{"compound": "YTaGe", "space_group": "P4/nmm", "method": "derived from r2SCAN and from the RPA on formation and cohesion (on r2SCAN's orbitals)", "excess of the RPA's formation energy over the functional's [eV per atom]": 0.017}